Calculated properties

| formula | symmetry | method | average volume per atom [Å3/atom] |
|---|---|---|---|
| Y3AgSnS7 | P63 | r2SCAN | 21.6 |